When Zr6TlAl (space group P4/mmm) is calculated with r²SCAN, the unit cell volume (Z = 1) is 173.4 Å³ and the volume per atom is 21.68 Å³.

When Sc$_2$SiSe (space group R-3m, No. 166) is calculated with SevenNet-l3i5 (machine-learned potential), the unit cell volume (hexagonal axes) is 245.4 Å³ and the number of atoms in the cell is 12.